Calculated properties

## Cu2FeGaO4 [P-3m1, no. 164]
HSE06 hybrid DFT results
theoretical smallest direct band-gap energy Eg,dir: 1.92 eV
expt.: CuGa0.5Fe0.5O2 (alloy, delafossite, R-3m): optical gap = 3.4 eV (film, direct)

## Cl5NaRbY [C2/c, no. 15]
r2SCAN+rVV10 results
theoretical smallest direct band-gap energy Eg,dir: 5.33 eV

## F6NaRbTe [P312, no. 149]
HSE06 hybrid DFT results
theoretical smallest direct band-gap energy Eg,dir: 5.39 eV
theoretical SOC-corrected band gap: 5.14 eV
theoretical minimum vertical band gap in the presence of SOC: 5.24 eV

## CuF6Ni [R-3, no. 148]
HSE06 hybrid DFT results
theoretical smallest direct band-gap energy Eg,dir: 1.61 eV